Simulation summary

We ran r²SCAN+rVV10 on CuGa5Te8 (C2) and found that its energy above the convex hull is 0.0 meV atom⁻¹, its cohesive energy of the solid is 3.18 eV per atom, its mass density is 5.72 g/cc and its heat of formation with spin-orbit effects included is -0.362 eV per atom.

We ran r²SCAN+U on KFePdO4 (P2/m) and found that its energy above the convex hull is 0.0 meV atom⁻¹ and its mass density is 4.42 g/cc.

We ran DFT (r2SCAN) on AlAsO4 (P2_1) and found that its energy above the convex hull is 24 meV atom⁻¹, its cohesive energy of the solid is 5.12 eV per atom and its mass density is 2.80 g/cc. Measurements on AlAsO4 (P3121) find a density of 3.25 g/cm³.

When Ba2Ti3S8 (C2/m) is calculated with r²SCAN+rVV10, the energy above the convex hull is 104 meV atom⁻¹, the cohesive energy of the solid is 5.14 eV per atom and the mass density is 3.50 g/cc.

We ran DFT (r2SCAN) on NaAsP2O8 (C2/m) and found that its energy above the convex hull is 17 meV atom⁻¹, its cohesive energy of the solid is 4.79 eV per atom and its mass density is 3.41 g/cc.

When RbK2AcCl6 (P21/c) is calculated with r²SCAN+rVV10, the energy above the convex hull is 77 meV atom⁻¹, the cohesive energy of the solid is 3.94 eV per atom, the mass density is 2.95 g/cc and the heat of formation with spin-orbit effects included is -2.502 eV per atom.

When Cs3NaRe6(CN)6Se8 (Pmn2_1) is calculated with DFT (r2SCAN), the energy above the convex hull is 0.0 meV atom⁻¹, the cohesive energy of the solid is 5.25 eV per atom, the mass density is 5.44 g/cc and the heat of formation with spin-orbit effects included is -0.469 eV per atom.

When Cm4Si3S12 (R3c) is calculated with DFT (r2SCAN), the energy above the convex hull is 12 meV atom⁻¹, the cohesive energy of the solid is 4.97 eV per atom, the mass density is 5.84 g/cc, the total magnetization is 0.00 μB per formula unit and the heat of formation with spin-orbit effects included is -1.553 eV per atom.

We ran DFT (r2SCAN) on ScO2 (C2/m) and found that its energy above the convex hull is 77 meV atom⁻¹, its cohesive energy of the solid is 6.38 eV per atom and its mass density is 4.04 g/cc.

When PbHgI2 (R3m) is calculated with r²SCAN+rVV10, the energy above the convex hull is 99 meV atom⁻¹, the cohesive energy of the solid is 2.14 eV per atom, the mass density is 6.59 g/cc and the heat of formation with spin-orbit effects included is -0.365 eV per atom.

When NpAmO5 (C2/c) is calculated with DFT (r2SCAN), the energy above the convex hull is 59 meV atom⁻¹, the cohesive energy of the solid is 5.94 eV per atom, the mass density is 8.59 g/cc and the heat of formation with spin-orbit effects included is -3.059 eV per atom.

We ran r²SCAN+rVV10 on CH6CdCl3N3 (Pnma) and found that its energy above the convex hull is 24 meV atom⁻¹, its cohesive energy of the solid is 3.64 eV per atom and its mass density is 2.27 g/cc.

When Al(OH)2Cl·2H2O (C2/c) is calculated with r²SCAN+rVV10, the energy above the convex hull is 8 meV atom⁻¹, the cohesive energy of the solid is 4.08 eV per atom and the mass density is 1.81 g/cc.

We ran r²SCAN+U on CsNpI4 (C2/c) and found that its energy above the convex hull is 34 meV atom⁻¹ and its mass density is 4.57 g/cc.

We ran DFT (r2SCAN) on Li4Sr3P4 (Immm) and found that its energy above the convex hull is 0.0 meV atom⁻¹, its cohesive energy of the solid is 3.38 eV per atom and its mass density is 3.13 g/cc.

We ran r²SCAN+rVV10 on CsPbBiCl6 (P312) and found that its energy above the convex hull is 67 meV atom⁻¹, its cohesive energy of the solid is 3.13 eV per atom, its mass density is 3.76 g/cc and its heat of formation with spin-orbit effects included is -1.454 eV per atom.